First-principles data

At the DFT (PBEsol) level, B₅P₃Sb₂ in R3m (remark: without LO-TO splitting) shows a highest optical phonon frequency at Γ of 787 cm⁻¹.
At the PBEsol0 level, LiZn2ScSe4 in I-42m (at 1.5 GPa) (remark: without LO-TO splitting) shows a highest optical phonon frequency at Γ of 388 cm⁻¹.
At the r2SCAN meta-GGA level, Na₄PbO₄ in P1̄ (remark: without LO-TO splitting) shows a highest optical phonon frequency at Γ of 593 cm⁻¹.
At the r2SCAN meta-GGA level, Cu₂CdGeSe₂S₂ in Fmm2 (remark: without LO-TO splitting) shows a highest optical phonon frequency at Γ of 340 cm⁻¹.
According to r2SCAN meta-GGA, SrTeO₃ in P2₁/c (remark: without LO-TO splitting) has a highest optical phonon frequency at Γ of 769 cm⁻¹.
According to r2SCAN+D3(BJ), GePBr in P63mc (at 2 GPa) (remark: without LO-TO splitting) has a highest optical phonon frequency at Γ of 368 cm⁻¹.
According to r2SCAN meta-GGA, SmAuSn in P6₃mc (remark: without LO-TO splitting) has a highest optical phonon frequency at Γ of 153 cm⁻¹.
At the SevenNet-0 (machine-learned potential) level, Zr₃Pt in Pm3̄n (remark: without LO-TO splitting) shows a highest optical phonon frequency at Γ of 168 cm⁻¹.
According to CHGNet 0.3.0 (machine-learned potential), VNi in P21/m (remark: without LO-TO splitting) has a highest optical phonon frequency at Γ of 263 cm⁻¹.
According to r2SCAN meta-GGA, La2ZrN2Te2 in I4/mmm (remark: has imaginary modes; without LO-TO splitting) has a highest optical phonon frequency at Γ of 476 cm⁻¹.
At the HSE06 hybrid DFT level, CaMn₂Sn₂ in I4/mmm (lattice fixed to that of BaMn₂Sn₂) (remark: without LO-TO splitting) shows a highest optical phonon frequency at Γ of 181 cm⁻¹.
According to r2SCAN meta-GGA, Cu₂MgRh₄S₈ in R3̄m (remark: without LO-TO splitting) has a highest optical phonon frequency at Γ of 398 cm⁻¹.